Calculated properties

SrMo2Si2C (P4/mmm, tetragonal), shear strain of +2.4% between the [100] and [001] directions / GGA-PBEsol / lowest zone-centre optic mode frequency (negative when imaginary) 137.2 cm⁻¹
BaAgZn2Ga (Imm2, orthorhombic), pressurized to 1 GPa / GGA-PBEsol / lowest zone-centre optic mode frequency (negative when imaginary) 36.41 cm⁻¹
lithium gallium telluride (LiGaTe2) (I4/mcm, tetragonal) / r²SCAN / lowest zone-centre optic mode frequency (negative when imaginary) -123.9 cm⁻¹
Ba3In2O6 (I4/mmm, tetragonal), shear strain of +1.5% between the [110] and [001] directions / PET-MAD-S 1.6 (machine-learned potential) / lowest zone-centre optic mode frequency (negative when imaginary) 62.42 cm⁻¹
nitrogen (N) (P63/mmc, hexagonal), pressurized to 1.5 GPa / HSE06+D3 / lowest zone-centre optic mode frequency (negative when imaginary) -55.43 cm⁻¹
niobium(IV) carbide (NbC) (Pm-3m, cubic) / SevenNet-0 (machine-learned potential) / lowest zone-centre optic mode frequency (negative when imaginary) 130.3 cm⁻¹
α-iron disilicide, ε = +2% along [001], all other strain components zero / HSEsol / lowest zone-centre optic mode frequency (negative when imaginary) 231.8 cm⁻¹
Ta2W3Ti4 (P-3m1, trigonal) / MACE-MPA-0 (machine-learned potential) / lowest zone-centre optic mode frequency (negative when imaginary) 61.13 cm⁻¹